## MoO₂F in #8
r²SCAN+U results
net magnetization: 0.0 Bohr magnetons per atom

## trirutile WV₂O₆
r2SCAN results
net magnetization: 0.0 Bohr magnetons per atom

## FeCrW in #74
r2SCAN results
net magnetization: 0.0 Bohr magnetons per atom

## Rh (rhodium metal) in #160
r2SCAN results
net magnetization: 0.0 Bohr magnetons per atom

## V₂SSe₂Te in #156
LDA results
net magnetization: 0.0 Bohr magnetons per atom

## Ni₄CaCs₅F₁₅ in #194
r²SCAN+U results
net magnetization: 0.3 Bohr magnetons per atom

## Na₂UO₅B in #63
r²SCAN+U results
net magnetization: 0.0 Bohr magnetons per atom

## VZr₂S₂Se₄ in #156
vdW-DF2 results
net magnetization: 0.1 Bohr magnetons per atom

## C14 HfMn2 in P63/mmc
BLYP results
remark: in its own antiferromagnetic order
net magnetization: 0.0 Bohr magnetons per atom

## Pu₂O₂S (plutonium(III) oxysulfide) in #164, +1.6% uniaxial strain along [0001]
optPBE-vdW results
net magnetization: 2.0 Bohr magnetons per atom

## PtFe₂ in #194
r2SCAN results
net magnetization: 2.0 Bohr magnetons per atom

## AuBa₆As₂ in #12
r²SCAN+rVV10 results
net magnetization: 0.0 Bohr magnetons per atom

## GaZnAsS in #160
HSE06+D3 results
net magnetization: 0.0 Bohr magnetons per atom

## stannite SnHgCu₂Te₄
r2SCAN results
net magnetization: 0.0 Bohr magnetons per atom

## IrScNa₂O₆ in #87
r2SCAN results
net magnetization: 0.0 Bohr magnetons per atom

## L21 AlFeNi₂
r2SCAN results
net magnetization: 0.9 Bohr magnetons per atom

## Pt₅Cr, (010)-oriented film, about 12 Å thick, with Au for the outermost Pt
mBEEF results
net magnetization: 0.6 Bohr magnetons per atom

## Mo(NH₃)₄O(OH)·2H₂O in #8
r²SCAN+rVV10 results
net magnetization: 0.0 Bohr magnetons per atom

## PbFePuO5 in C2/c
r²SCAN+U results
net magnetization: 0.0 Bohr magnetons per atom